Q: What does r²SCAN+U give for triclinic Cs2HgPu3O12 (P-1)?
A: The net moment is 4.00 μB/formula unit.

Task: estimate the r²SCAN+U+rVV10 result for trigonal Co4(TeO6)(TeO3) (P-3) (remark: the magnetic order is undecided).
Answer: total spin moment per formula unit 6.0 μB

Task: estimate the r²SCAN+rVV10 result for rhombohedral Ba2Pb(OH)6 (R-3).
Answer: magnetic moment 0.00 μB per formula unit

Task: estimate the PBE+U result for orthorhombic InCu2VF7 (Imma) (remark: another spin order may be lower).
Answer: net magnetic moment 2.92 μB/formula unit

Q: What does r2SCAN give for hexagonal Ti2Fe3Al (P63/mmc)?
A: The total spin moment is 3.53 μB/formula unit.

Q: What does r²SCAN+rVV10 give for monoclinic MoSe (C2/m)?
A: The magnetic moment is 0.00 μB per formula unit.

Task: estimate the r2SCAN result for tetragonal V2NiGa (P4/mmm).
Answer: net magnetic moment 0.00 μB per formula unit

Q: What does BLYP give for MnNi5Ag6 (Immm) (remark: another spin order may be lower)?
A: The magnetic moment is 5.14 μB/formula unit.

Q: What does rev-vdW-DF2 give for monoclinic Fe2CoPt6Ni3 (C2/m) (remark: another spin order may be lower)?
A: The total spin moment per formula unit is 12.60 μB.

Q: What does r2SCAN give for Ag16Mg7InO32 (I-4)?
A: The total magnetic moment is 0.00 μB per formula unit.

Task: estimate the MVS result for rhombohedral CrWCl6 (R-3) (remark: not the ground state).
Answer: magnetic moment 0.54 μB per formula unit

Q: What does r2SCAN give for tetragonal KLi3SiO4 (I41/a)?
A: The total magnetic moment per formula unit is 0.00 μB.

Task: estimate the r2SCAN result for NbTcSb (F-43m).
Answer: total magnetic moment 0.00 μB/formula unit

Task: estimate the r²SCAN+U result for triclinic LiCrBO3 (P-1).
Answer: magnetic moment 0.00 μB/formula unit

Q: What does r2SCAN give for orthorhombic La3Ga2P (Cmmm)?
A: The magnetic moment is 0.00 μB/formula unit.

Q: What does r2SCAN give for trigonal K3Lu(AsO4)2 (P-3m1)?
A: The M_tot per f.u. is 0.00 Bohr magnetons.

Task: estimate the r2SCAN result for triclinic MnOsAl (P-1).
Answer: total spin moment 0.00 μB per formula unit

Q: What does r2SCAN give for rhombohedral Pr2TiAlO6 (R-3) (remark: another spin order may be lower)?
A: The net moment per formula unit is 5.0 μB.

Q: What does r2SCAN give for orthorhombic SrMnIrAs2 (F222)?
A: The magnetic moment is 0.00 μB per formula unit.

Task: estimate the PBE result for hexagonal Y4Co16B3C (P-6m2).
Answer: total magnetic moment per formula unit 14.06 μB

Q: What does r2SCAN give for tetragonal Co5Zn4 (I4/mmm)?
A: The net moment per formula unit is 8.00 μB.

Q: What does HSE12 give for rhombohedral CoSnF6 (R-3) (remark: other calculations of this phase find no net moment)?
A: The total magnetic moment is 3.00 μB per formula unit.

Q: What does r²SCAN+U give for monoclinic SrCo2(PO4)2·2H2O (C2/m)?
A: The total spin moment is 0.00 μB per formula unit.

Q: What does HSE06 give for tetragonal CrCoPt2 (P4/mmm) (remark: doubtful: the cell isn't fully relaxed)?
A: The total spin moment is 6.13 μB per formula unit.

Q: What does r2SCAN give for U3BC3 (P4/nmm)?
A: The total magnetic moment is 0.43 μB/formula unit.

Task: estimate the r2SCAN result for orthorhombic Ta(PO4)2 (Pnma).
Answer: total magnetic moment per formula unit 1.00 μB

Task: estimate the r2SCAN result for CaMgGeO4 olivine.
Answer: total spin moment 0.00 μB/formula unit

Q: What does LDA give for tetragonal CrRhPd6 (P4/mmm) (remark: not the ground state; doubtful)?
A: The net magnetic moment is 1.55 μB per formula unit.

Q: What does HSE06 give for tetragonal LaCrCl2F4 (I4/mmm) (remark: another spin order may be lower)?
A: The magnetic moment is 3.00 μB/formula unit.

Task: estimate the r2SCAN result for C15 YAl2.
Answer: total magnetic moment per formula unit 0.00 μB

Q: What does LDA give for rhombohedral PbMnI4 (R-3m)?
A: The total spin moment is 5.00 μB per formula unit.

Q: What does PBE give for orthorhombic CsBa4Pt5 (Cmcm)?
A: The magnetic moment per formula unit is 0.00 μB.